Simulation summary

We ran r2SCAN on SrMg3Al2 (space group C2/m) and found that its mean Bader charge on strontium atoms is 1.35 e, its mean Bader charge on magnesium atoms is 1.26 e and its mean Bader charge on aluminum atoms is -2.57 e.
We ran r2SCAN on Cr2Ni9Ge (space group P4/mmm) and found that its mean Bader charge on chromium atoms is 0.85 e, its mean Bader charge on nickel atoms is -0.21 e and its mean Bader charge on germanium atoms is 0.20 e.
When C13H12N2O2 (space group P21) is calculated with r²SCAN+rVV10, the mean Bader charge on carbon atoms is 0.06 e, the mean Bader charge on hydrogen atoms is 0.10 e, the mean Bader charge on oxygen atoms is -0.52 e and the mean Bader charge on nitrogen atoms is -0.47 e.
When Sc3Si5 (space group Fdd2) is calculated with r2SCAN, the mean Bader charge on scandium atoms is 1.49 e and the mean Bader charge on silicon atoms is -0.89 e.
When Ba2CaCr2F14 (space group P2/c) is calculated with r²SCAN+U, the mean Bader charge on barium atoms is 1.76 e, the mean Bader charge on calcium atoms is 1.70 e, the mean Bader charge on chromium atoms is 2.32 e and the mean Bader charge on fluorine atoms is -0.70 e.
When YSc2Sn (space group P4/mmm) is calculated with r2SCAN, the mean Bader charge on yttrium atoms is 1.00 e, the mean Bader charge on scandium atoms is 0.69 e and the mean Bader charge on tin atoms is -2.38 e.
We ran r²SCAN+U on Cu3CoF8 (space group P1) and found that its mean Bader charge on copper atoms is 1.46 e, its mean Bader charge on cobalt atoms is 1.57 e and its mean Bader charge on fluorine atoms is -0.74 e.
We ran r2SCAN on barium orthotellurate (space group P21/c) and found that its mean Bader charge on barium atoms is 1.59 e, its mean Bader charge on tellurium atoms is 3.39 e and its mean Bader charge on oxygen atoms is -1.36 e.
When CrV2O6 (space group Pc) is calculated with r²SCAN+U, the mean Bader charge on chromium atoms is 1.94 e, the mean Bader charge on vanadium atoms is 2.29 e and the mean Bader charge on oxygen atoms is -1.09 e.
When Lu7Pd2Te2 (space group Imm2) is calculated with r2SCAN, the mean Bader charge on lutetium atoms is 1.24 e, the mean Bader charge on palladium atoms is -2.71 e and the mean Bader charge on tellurium atoms is -1.64 e.
We ran r2SCAN on Fe5Ga3Si2 (space group Cmcm) and found that its mean Bader charge on iron atoms is 0.01 e, its mean Bader charge on gallium atoms is 0.08 e and its mean Bader charge on silicon atoms is -0.14 e.
We ran r2SCAN on Bi3ScO6 (space group R-3) and found that its mean Bader charge on bismuth atoms is 1.90 e, its mean Bader charge on scandium atoms is 2.10 e and its mean Bader charge on oxygen atoms is -1.30 e.
When Sr2UNpN6 (space group C2/m) is calculated with r2SCAN, the mean Bader charge on strontium atoms is 1.57 e, the mean Bader charge on uranium atoms is 2.50 e, the mean Bader charge on neptunium atoms is 2.41 e and the mean Bader charge on nitrogen atoms is -1.34 e.
When Ni7Ga (space group P-6m2) is calculated with r2SCAN, the mean Bader charge on nickel atoms is -0.06 e and the mean Bader charge on gallium atoms is 0.42 e.
We ran r2SCAN on Lu5Sn3 (space group P63/mcm) and found that its mean Bader charge on lutetium atoms is 1.27 e and its mean Bader charge on tin atoms is -2.12 e.
When ordered LaNiIn0.5Al0.5 (space group Cm) is calculated with r2SCAN, the mean Bader charge on lanthanum atoms is 1.26 e, the mean Bader charge on nickel atoms is -1.21 e, the mean Bader charge on indium atoms is -0.62 e and the mean Bader charge on aluminum atoms is 0.53 e.